amorphous HfTaBaOx (Hf:Ta:Ba = 56:34:10) / r²SCAN+rVV10 (remark: a learned potential made the glass; this method failed its lab check; its conductivities tend to be low) / κ_AF at 600 K 0.858 W/mK
amorphous Sn-Ga-In-O (cation ratio Sn:Ga:In = 39:37:24) / r²SCAN+rVV10 (remark: a learned potential made the glass; this method failed its lab check; its conductivities tend to be low) / κ_AF at 100 K 0.457 W/mK / κ_AF at 150 K 0.611 W/mK / κ_AF at 200 K 0.718 W/mK / κ_AF at 250 K 0.792 W/mK / κ_AF at 400 K 0.909 W/mK / κ_AF at 500 K 0.944 W/mK
amorphous Sn-In-Zn-O (cation ratio Sn:In:Zn = 65:24:11) / r²SCAN+rVV10 (remark: a learned potential made the glass; this method failed its lab check; its conductivities tend to be low) / κ_AF at 100 K 0.433 W/mK / κ_AF at 150 K 0.577 W/mK / κ_AF at 200 K 0.678 W/mK / κ_AF at 250 K 0.749 W/mK / κ_AF at 400 K 0.859 W/mK / κ_AF at 500 K 0.892 W/mK
amorphous Hf-Zr-Y-O-N (cation ratio Hf:Zr:Y = 76:17:7, N/(N+O) = 0.47) / r²SCAN+rVV10 (remark: a learned potential made the glass; this method failed its lab check; its conductivities tend to be low) / κ_AF at 600 K 0.959 W/mK
amorphous Ge–As–Sb–Te (33 at.% Ge, 30 at.% As, 6 at.% Sb and 31 at.% Te) / r²SCAN+rVV10 (remark: a learned potential made the glass; this method failed its lab check; its conductivities tend to be low) / κ_AF at 100 K 0.160 W/mK / κ_AF at 150 K 0.168 W/mK / κ_AF at 200 K 0.172 W/mK / κ_AF at 250 K 0.174 W/mK / κ_AF at 400 K 0.176 W/mK / κ_AF at 500 K 0.176 W/mK
melt-quenched amorphous ZrO2-doped TiO2 (16 mol% ZrO2) / r²SCAN+rVV10 (remark: a learned potential made the glass; this method failed its lab check; its conductivities tend to be low) / κ_AF at 100 K 0.532 W/mK / κ_AF at 150 K 0.791 W/mK / κ_AF at 200 K 0.981 W/mK / κ_AF at 250 K 1.12 W/mK / κ_AF at 400 K 1.33 W/mK / κ_AF at 500 K 1.40 W/mK
a-Si0.37B0.18C0.05H0.4 (mass density 2.195 g cm⁻³) / r²SCAN+rVV10 (remark: a learned potential made the glass; the alloy has partly unmixed; this method failed its lab check; its conductivities tend to be low) / κ_AF at 600 K 0.682 W/mK
amorphous Zn42Sn37In21 oxide / r²SCAN+rVV10 (remark: a learned potential made the glass; this method failed its lab check; its conductivities tend to be low) / κ_AF at 600 K 0.902 W/mK
amorphous Ge22Se39Te39 / r²SCAN+rVV10 (remark: a learned potential made the glass; this method failed its lab check; its conductivities tend to be low) / κ_AF at 600 K 0.125 W/mK
amorphous In-Zn-Ga-O (cation ratio In:Zn:Ga = 59:27:14) / r²SCAN+rVV10 (remark: a learned potential made the glass; this method failed its lab check; its conductivities tend to be low) / κ_AF at 100 K 0.456 W/mK / κ_AF at 150 K 0.592 W/mK / κ_AF at 200 K 0.684 W/mK / κ_AF at 250 K 0.746 W/mK / κ_AF at 400 K 0.838 W/mK / κ_AF at 500 K 0.864 W/mK
amorphous TaHfLaNbOx (Ta:Hf:La:Nb = 48:26:15:11) / r²SCAN+rVV10 (remark: a learned potential made the glass; this method failed its lab check; its conductivities tend to be low) / κ_AF at 100 K 0.360 W/mK / κ_AF at 150 K 0.488 W/mK / κ_AF at 200 K 0.583 W/mK / κ_AF at 250 K 0.654 W/mK / κ_AF at 400 K 0.773 W/mK / κ_AF at 500 K 0.812 W/mK
amorphous aluminum titanium hafnium oxide (Ti/(Al+Ti+Hf) = 0.14, Hf/(Al+Ti+Hf) = 0.09) / r²SCAN+rVV10 (remark: a learned potential made the glass; this method failed its lab check; its conductivities tend to be low) / κ_AF at 100 K 0.484 W/mK / κ_AF at 150 K 0.774 W/mK / κ_AF at 200 K 1.00 W/mK / κ_AF at 250 K 1.17 W/mK / κ_AF at 400 K 1.46 W/mK / κ_AF at 500 K 1.56 W/mK